Computed values

Q: What does r²SCAN give for O<sub>8</sub>PdRbS<sub>2</sub> [P-1, no. 2]?
A: The mean Pd spin moment together with the spin it induces in its surroundings is 1 Bohr magnetons.